First-principles data

When Co4V3TiGe4 [No. 6] is calculated with GGA-PBEsol, the volume of the conventional unit cell is 151.8 Å³ and the number of formula units Z is 1.

When Li5CsO3 [No. 51] is calculated with GGA-PBE, the volume of the conventional unit cell (Z = 2) is 244.1 Å³.

When Ni4CaAs3 [No. 123] is calculated with r²SCAN, the volume of the conventional unit cell (Z = 1) is 121.0 Å³.

When K4Ta3BiO12 [Im-3m] is calculated with MACE-MPA-0 (machine-learned potential), the volume of the conventional unit cell is 545.9 Å³ and the number of formula units Z is 2.